| compound | symmetry | theory | result |
|---|---|---|---|
| Mg3Zn2 | No. 71 | LDA | cell volume V 181.1 Å³; number of formula units Z 2 |
| MnFe3 | No. 194 | PET-OMat-S (machine-learned potential) | cell volume 81.65 Å³; number of formula units Z 2 |
| Ni6BiSb | Cmmm | GGA-PBEsol | unit cell volume (16 atoms) 206.4 Å³ |
| PuCoC2 | No. 38 | PET-OMat-S (machine-learned potential) | cell volume (8 atoms) 97.50 Å³ |
| SrSb2 | No. 62 | r2SCAN+rVV10 | volume of the unit cell 383.6 Å³; number of atoms in the cell 12; volume per atom 31.97 Å³ |
| Ge5Si3O16 | No. 65 | r²SCAN | cell volume 418.6 Å³; number of formula units Z 2 |
| HfSnS2Se2 | No. 6 | r2SCAN+rVV10 | unit-cell volume (6 atoms) 147.4 Å³; volume per atom 24.57 Å³ |
| Tl3NiMn2Cl9 | P-3m1 | r2SCAN+U | volume of the unit cell (15 atoms) 366.3 Å³ |
| RbNa2ScF6 | P63 | r²SCAN | unit cell volume 317.0 Å³; number of atoms in the cell 20 |
| In3Ag5O4 | No. 12 | GGA-PBE | cell volume V 488.8 Å³; number of formula units Z 2; volume per atom 20.37 Å³ |
| PbZn3S4 | No. 156 | LDA | volume of the conventional unit cell 171.4 Å³; number of formula units Z 1; volume per atom 21.43 Å³ |
| CsAgS3 | C2/c | HSE | conventional cell volume (20 atoms) 615.1 Å³ |
| tetragonal La4Ni3O10 | - | PBE+U | unit cell volume (Z = 2) 420.9 Å³ |
| Ta5Nb | No. 10 | GGA-PBEsol | unit cell volume 105.9 Å³; number of atoms in the cell 6; volume per atom 17.65 Å³ |
| Ti2RuSi2 | No. 127 | PET-OMat-S (machine-learned potential) | volume of the conventional unit cell (Z = 2) 147.0 Å³ |
| SnSb2Te4 | No. 166 | LDA | unit cell volume (hexagonal axes, Z = 3) 647.4 Å³; volume per atom 30.83 Å³ |